{"formula": "AlInP₂(112) [zincblende (110)]/AlInN₂(100) [wurtzite (11-20)]", "xc": "r²SCAN+rVV10", "work of separation [J/m²]": 1.53, "shortest distance across [Å]": 1.75, "interface dipole [eV]": 0.81}
{"formula": "vertical MoSeS/PtSeTe heterostructure of monolayers", "xc": "r²SCAN+rVV10 with HSE06 band edges", "electron barrier from the lower sheet into the upper [eV]": -0.507}
{"formula": "F-43m InP(110) on I-42d AgInS2(110), fit 2", "xc": "hybrid DFT (HSE06)", "remark": "not checked against measurements", "valence offset (film less substrate) [eV]": 0.45, "conduction offset (film less substrate) [eV]": 0.38}
{"formula": "Sc₁₂Ni₆Al", "sg": "Im3̄", "xc": "DFT (r2SCAN)", "site moments (Sc) [μB]": 0.06, "site moments (Ni) [μB]": 0.06}
{"formula": "Sc2Ag2Cu2InGa", "sg": "P-4m2", "case": "1 + 1 superlattice", "xc": "hybrid DFT (HSE06)", "volume [Å³ per atom]": 17.2}
{"formula": "Mg₅ZrAu₄", "sg": "P4/mmm", "xc": "DFT (r2SCAN)", "formation energy [eV per atom]": -0.47}
{"formula": "AlNbO₄(001)/CuInO₂(112̄0) junction", "xc": "r²SCAN+rVV10 with HSE06 band edges", "valence offset (film less substrate) [eV]": -3.25, "conduction offset (film less substrate) [eV]": 0.18}
{"formula": "GeBr₂", "sg": "R3̄m", "case": "gap: G0W0, wavelength: 248, period: 100, width: 30, height: 150", "xc": "r²SCAN+D4 with the gap of G0W0 from r²SCAN, with independent particles", "film's refractive index n at 248 nm": 3.67, "film's extinction coefficient k at 248 nm": 1.03}